CoCu₅ in C2/m was studied in r2SCAN+rVV10 (remark: other calculations of this phase find no net moment), where its total magnetization equals 1.88 μB per formula unit. CoNi₄Pd₄ in I4/mmm was studied in EV93, where its total magnetization equals 6.28 μB per formula unit. VMo2C2 in R-3m was studied in r2SCAN, where its magnetic moment equals 0.00 μB/formula unit. Within r2SCAN, Na2ThF6 in Immm is found to have a magnetic moment of 0.00 μB per formula unit. Within PBE, CoAl (cobalt aluminide) in P6̄m2 (remark: another spin order may be lower) is found to have a total magnetic moment of 0.74 μB/formula unit. Within PBE+U, F₁₀LiMnTi₂ in Fdd2 (remark: another spin order may be lower) is found to have a magnetic moment of 4.00 μB per formula unit. Within rev-vdW-DF2, Pb2FeMoO6 in P4/mmm (remark: another spin order may be lower) is found to have a net magnetic moment of 3.35 μB per formula unit. Within r2SCAN, Zr3Tc3BeSi2 in P-62m is found to have a net magnetic moment of 0.00 μB per formula unit. Within r2SCAN+rVV10, Ba₂S₆Th in P4₂/nmc is found to have a net moment of 0.00 μB/formula unit. Mn₃O₈Zn₂ in R3̄m was studied in r2SCAN+U (remark: the magnetic order is undecided), where its net moment equals 0.00 μB/formula unit. Within r2SCAN, Cd₄LuMn₂S₁₈Sc₂Tl₃Zn₆ in R3̄m is found to have a net magnetic moment of 0.00 μB/formula unit. GaN₄Ti₃ in Pm was studied in r2SCAN, where its net magnetic moment equals 0.00 μB per formula unit. Within r2SCAN, K₂Te (potassium telluride) in Fm3̄m is found to have a total spin moment per formula unit of 0.00 μB. CsF₆RbRh in P3m1 was studied in r2SCAN, where its net moment m per formula unit equals 0.00 μB. Ru2FeV in Fm-3m was studied in PBEsol, where its magnetic moment equals 4.15 μB per formula unit. Within PBE0, KBF₄ (potassium tetrafluoroborate) in R3m is found to have a total spin moment of 0.00 μB/formula unit. FeNbO₆Pb₂ in P4/mmm was studied in revPBE (remark: not the ground state), where its net magnetic moment equals 4.22 μB/formula unit. NiTeO₃ (nickel tellurite) in Pbca was studied in r2SCAN+U, where its total spin moment equals 0.00 μB/formula unit. H₂NaPd₃ in I4/mmm was studied in r2SCAN, where its total spin moment per formula unit equals 0.00 μB. CuCrF6 in R-3 was studied in r2SCAN+U, where its net moment m per formula unit equals 1.00 μB. Ba₂FeSe in P2₁/m was studied in r2SCAN (remark: another spin order may be lower), where its net magnetic moment equals 2.40 μB/formula unit. Within r2SCAN, Gd₂Zr₂O₇ (gadolinium zirconate) in C2/m is found to have a total spin moment of 0.00 μB per formula unit. AlHI2 in P21 was studied in r2SCAN+rVV10, where its magnetic moment equals 0.00 μB per formula unit. Bi₂InK₂ in C2/m was studied in r2SCAN+rVV10, where its magnetic moment equals 0.00 μB/formula unit. Within r2SCAN, Ag₄Mg₃ in I4/mmm is found to have a total spin moment per formula unit of 0.00 μB. Within r2SCAN+rVV10, FeNi in P6̄m2 is found to have a magnetic moment per formula unit of 3.39 μB. rock-salt erbium arsenide was studied in r2SCAN+D3(BJ) (remark: other calculations of this phase find no net moment), where its total spin moment per formula unit equals 2.90 μB. CoPb₃S₄ in Cmmm was studied in r2SCAN (remark: not the ground state), where its net magnetic moment equals 2.95 μB/formula unit. Within r2SCAN, cementite (iron carbide) in Pnma is found to have a net magnetic moment of 6.96 μB/formula unit. Within rev-vdW-DF2, Lu₄O₄SeTe in P2/m is found to have a total spin moment of 0.00 μB/formula unit. Within mBEEF, Co₉CrSc₂ in P4/mmm (remark: doubtful; another spin order may be lower) is found to have a net magnetic moment of 8.47 μB/formula unit. NaAl3Si2F18 in P-3m1 was studied in r2SCAN, where its magnetic moment equals 0.00 μB/formula unit.